According to DFT-r2SCAN, orthorhombic PdAl₆ (Cmcm) has a Pd 4d projected DOS at the Fermi level (states/eV per Pd atom) of 0.21 and an Al 3p projected DOS at the Fermi level (states/eV per Al atom) of 0.24. At the DFT-r2SCAN level, tetragonal Y₂GaSi₂ (P4/mbm) shows an Y 4d projected DOS at the Fermi level (states/eV per Y atom) of 0.39, a Ga 4s projected DOS at the Fermi level (states/eV per Ga atom) of 0.21, a Ga 4p projected DOS at the Fermi level (states/eV per Ga atom) of 0.15 and a Si 3p projected DOS at the Fermi level (states/eV per Si atom) of 0.18. At the DFT-r2SCAN level, SrCo2SbN (Cmcm) shows a Sr 4d projected DOS at the Fermi level (states/eV per Sr atom) of 0.092, a Co 3d projected DOS at the Fermi level (states/eV per Co atom) of 0.42, a Sb 5s projected DOS at the Fermi level (states/eV per Sb atom) of 0.011, a Sb 5p projected DOS at the Fermi level (states/eV per Sb atom) of 0.18 and a N 2p projected DOS at the Fermi level (states/eV per N atom) of 0.12. According to DFT-r2SCAN, orthorhombic ScPd₆In₅ (Cmmm) has a Sc 3d projected DOS at the Fermi level (states/eV per Sc atom) of 0.58, a Pd 4d projected DOS at the Fermi level (states/eV per Pd atom) of 0.18, an In 5s projected DOS at the Fermi level (states/eV per In atom) of 0.070 and an In 5p projected DOS at the Fermi level (states/eV per In atom) of 0.30. At the DFT-r2SCAN level, monoclinic CuMgSbSe₃ (P2₁/m) shows a Cu 3d projected DOS at the Fermi level (states/eV per Cu atom) of 0.27, a Sb 5s projected DOS at the Fermi level (states/eV per Sb atom) of 0.005, a Sb 5p projected DOS at the Fermi level (states/eV per Sb atom) of 0.33 and a Se 4p projected DOS at the Fermi level (states/eV per Se atom) of 0.13. According to DFT-r2SCAN, orthorhombic SrIn₆Sn (Cmmm) has a Sr 4d projected DOS at the Fermi level (states/eV per Sr atom) of 0.42, an In 5s projected DOS at the Fermi level (states/eV per In atom) of 0.10, an In 5p projected DOS at the Fermi level (states/eV per In atom) of 0.36, a Sn 5s projected DOS at the Fermi level (states/eV per Sn atom) of 0.078 and a Sn 5p projected DOS at the Fermi level (states/eV per Sn atom) of 0.43. At the DFT-r2SCAN level, hexagonal Hf₆BP₂ (P6̄2m) shows a Hf 5d projected DOS at the Fermi level (states/eV per Hf atom) of 0.30, a B 2p projected DOS at the Fermi level (states/eV per B atom) of 0.031 and a P 3p projected DOS at the Fermi level (states/eV per P atom) of 0.029. According to r2SCAN+U, rhombohedral Mn₁₅SnO₂₄ (R3̄) has a Mn 3d projected DOS at the Fermi level (states/eV per Mn atom) of 0.14, a Sn 5s projected DOS at the Fermi level (states/eV per Sn atom) of 0.013, a Sn 5p projected DOS at the Fermi level (states/eV per Sn atom) of 0.004 and an O 2p projected DOS at the Fermi level (states/eV per O atom) of 0.062. According to DFT-r2SCAN, monoclinic PdTi₂S₄ (C2/m) has a Pd 4d projected DOS at the Fermi level (states/eV per Pd atom) of 0.44, a Ti 3d projected DOS at the Fermi level (states/eV per Ti atom) of 0.29 and a S 3p projected DOS at the Fermi level (states/eV per S atom) of 0.12. At the DFT-r2SCAN level, Sc3PtSi3 (Pnma) shows a Sc 3d projected DOS at the Fermi level (states/eV per Sc atom) of 0.86, a Pt 5d projected DOS at the Fermi level (states/eV per Pt atom) of 0.25 and a Si 3p projected DOS at the Fermi level (states/eV per Si atom) of 0.18. According to r2SCAN+rVV10, monoclinic Sn₅TeSe₅ (C2/m) has a Sn 5s projected DOS at the Fermi level (states/eV per Sn atom) of 0.24, a Sn 5p projected DOS at the Fermi level (states/eV per Sn atom) of 0.13, a Te 5s projected DOS at the Fermi level (states/eV per Te atom) of 0.018, a Te 5p projected DOS at the Fermi level (states/eV per Te atom) of 0.55 and a Se 4p projected DOS at the Fermi level (states/eV per Se atom) of 0.40. According to DFT-r2SCAN, cubic SrLaMgZn (F4̄3m) has a Sr 4d projected DOS at the Fermi level (states/eV per Sr atom) of 0.60, a La 5d projected DOS at the Fermi level (states/eV per La atom) of 1.21, a La 4f projected DOS at the Fermi level (states/eV per La atom) of 0.15 and a Zn 3d projected DOS at the Fermi level (states/eV per Zn atom) of 0.007. At the r2SCAN+U level, tetragonal SrLa₂Mn₂O₇ (I4/mmm) shows a Sr 4d projected DOS at the Fermi level (states/eV per Sr atom) of 0.002, a La 5d projected DOS at the Fermi level (states/eV per La atom) of 0.006, a La 4f projected DOS at the Fermi level (states/eV per La atom) of 0.004, a Mn 3d projected DOS at the Fermi level (states/eV per Mn atom) of 0.24 and an O 2p projected DOS at the Fermi level (states/eV per O atom) of 0.057. According to DFT-r2SCAN, orthorhombic Ca₂Zn₅Ge (Cmcm) has a Ca 3d projected DOS at the Fermi level (states/eV per Ca atom) of 0.64, a Zn 3d projected DOS at the Fermi level (states/eV per Zn atom) of 0.011, a Ge 4s projected DOS at the Fermi level (states/eV per Ge atom) of 0.022 and a Ge 4p projected DOS at the Fermi level (states/eV per Ge atom) of 0.71. According to DFT-r2SCAN, Mn4NiAuN2 (P-6m2) has a Mn 3d projected DOS at the Fermi level (states/eV per Mn atom) of 0.29, a Ni 3d projected DOS at the Fermi level (states/eV per Ni atom) of 0.62, an Au 5d projected DOS at the Fermi level (states/eV per Au atom) of 0.074 and a N 2p projected DOS at the Fermi level (states/eV per N atom) of 0.16. At the DFT-r2SCAN level, CaYNi2 (Amm2) shows a Ca 3d projected DOS at the Fermi level (states/eV per Ca atom) of 0.24, an Y 4d projected DOS at the Fermi level (states/eV per Y atom) of 0.58 and a Ni 3d projected DOS at the Fermi level (states/eV per Ni atom) of 0.47. At the DFT-r2SCAN level, tetragonal Ti₂CuSb₃ (P4̄m2) shows a Ti 3d projected DOS at the Fermi level (states/eV per Ti atom) of 1.24, a Cu 3d projected DOS at the Fermi level (states/eV per Cu atom) of 0.14, a Sb 5s projected DOS at the Fermi level (states/eV per Sb atom) of 0.009 and a Sb 5p projected DOS at the Fermi level (states/eV per Sb atom) of 0.22. According to DFT-r2SCAN, orthorhombic Nb₁₂AuGa₃ (Pmmm) has a Nb 4d projected DOS at the Fermi level (states/eV per Nb atom) of 1.57, an Au 5d projected DOS at the Fermi level (states/eV per Au atom) of 0.34, a Ga 4s projected DOS at the Fermi level (states/eV per Ga atom) of 0.045 and a Ga 4p projected DOS at the Fermi level (states/eV per Ga atom) of 0.38. At the DFT-r2SCAN level, gamma′-TiCo₃ shows a Ti 3d projected DOS at the Fermi level (states/eV per Ti atom) of 0.23 and a Co 3d projected DOS at the Fermi level (states/eV per Co atom) of 0.99. According to DFT-r2SCAN, hexagonal Co₃Ni (P6₃/mmc) has a Co 3d projected DOS at the Fermi level (states/eV per Co atom) of 0.42 and a Ni 3d projected DOS at the Fermi level (states/eV per Ni atom) of 0.37. At the DFT-r2SCAN level, tetragonal Sr₅Ga₂Ge (I4/mcm) shows a Sr 4d projected DOS at the Fermi level (states/eV per Sr atom) of 0.40, a Ga 4s projected DOS at the Fermi level (states/eV per Ga atom) of 0.009, a Ga 4p projected DOS at the Fermi level (states/eV per Ga atom) of 0.52, a Ge 4s projected DOS at the Fermi level (states/eV per Ge atom) of 0.006 and a Ge 4p projected DOS at the Fermi level (states/eV per Ge atom) of 0.43. At the DFT-r2SCAN level, tetragonal Y₂FeZn (P4/mmm) shows an Y 4d projected DOS at the Fermi level (states/eV per Y atom) of 0.82, a Fe 3d projected DOS at the Fermi level (states/eV per Fe atom) of 1.37 and a Zn 3d projected DOS at the Fermi level (states/eV per Zn atom) of 0.014. At the DFT-r2SCAN level, cubic ScMgPdPt (F4̄3m) shows a Sc 3d projected DOS at the Fermi level (states/eV per Sc atom) of 0.80, a Pd 4d projected DOS at the Fermi level (states/eV per Pd atom) of 0.17 and a Pt 5d projected DOS at the Fermi level (states/eV per Pt atom) of 0.24. At the DFT-r2SCAN level, tetragonal YZr₄Co₅ (P4/mmm) shows an Y 4d projected DOS at the Fermi level (states/eV per Y atom) of 0.43, a Zr 4d projected DOS at the Fermi level (states/eV per Zr atom) of 0.53 and a Co 3d projected DOS at the Fermi level (states/eV per Co atom) of 0.17.